{"compound": "La6PtSe5", "space_group": "C2/m", "system": "neutral Se vacancy (site 3 of 3), 36-atom cell", "method": "r²SCAN", "near-Fermi-level density of states (DOS, window half-width ≈ 0.4 eV) [states/eV per atom]": 0.678}
{"compound": "Fe2Au5Si", "space_group": "Pbam, no. 55", "method": "r²SCAN", "remark": "not the ground state", "near-Fermi-level density of states (DOS, window half-width ≈ 0.4 eV) [states/eV per atom]": 0.485, "spin polarisation near the Fermi level [%]": -43.66, "G_VRH [GPa]": 23.75, "Young's modulus (Voigt–Reuss–Hill average) [GPa]": 67.35, "maximum site-projected spin moment [μ_B]": 3.232, "VRH Poisson's ratio": 0.418}
{"compound": "Ga2In2B2AsSb5", "space_group": "Pmm2, no. 25", "method": "WC", "near-Fermi-level density of states (DOS, window half-width ≈ 0.4 eV) [states/eV per atom]": 0.066}
{"compound": "Ge2Si7C3", "space_group": "Cm, no. 8", "method": "HSE06", "near-Fermi-level density of states (DOS, window half-width ≈ 0.4 eV) [states/eV per atom]": 0.055}
{"compound": "Pd6NiAg", "space_group": "P4/mmm, no. 123", "system": "neutral Pd vacancy defect (next to 4 Ni and 8 Pd), 32 atoms per supercell", "method": "PBEsol", "near-Fermi-level density of states (DOS, window half-width ≈ 0.4 eV) [states/eV per atom]": 1.312, "spin polarisation near the Fermi level [%]": -29.71, "total spin moment per cell [μ_B]": 7.461, "maximum site-projected spin moment [μ_B]": 0.905}
{"compound": "Y4InSnC2", "space_group": "P-6m2, no. 187", "method": "r²SCAN", "near-Fermi-level density of states (DOS, window half-width ≈ 0.4 eV) [states/eV per atom]": 0.459}
{"compound": "La3RuTe", "space_group": "C2/m", "method": "r²SCAN+rVV10+SOC", "remark": "doubtful: the cells may differ in a second way, such as a distortion that only some of them made, so their differences needn't come from the stated change", "near-Fermi-level density of states (DOS, window half-width ≈ 0.4 eV) [states/eV per atom]": 0.668}
{"compound": "La3Bi6SbAs2", "space_group": "C2/m, no. 12", "system": "(010) plane strained biaxially by +1%", "method": "PBEsol", "near-Fermi-level density of states (DOS, window half-width ≈ 0.4 eV) [states/eV per atom]": 0.559, "strain energy Es [meV per atom]": 2.000, "half-trace of the in-plane stress tensor (compression negative) [GPa]": 1.145}